Calculated properties

Crystal; Space group; Method; Result
PtNi; R-3m, rhombohedral; TM; "conventional cell volume (hexagonal axes, Z = 3) 78.49 Å³; volume per atom 13.08 Å³"
CsRhPd2Sb2; P-3m1; PBEsol; conventional cell volume (Z = 1) 148.4 Å³
LaCuSi; P4/nmm, tetragonal; PBEsol; "conventional cell volume (6 atoms) 121.0 Å³; volume per atom 20.17 Å³"
GePb2C2Sn; P3m1; HSE06; "conventional cell volume 130.9 Å³; number of atoms in the cell 6; volume per atom 21.82 Å³"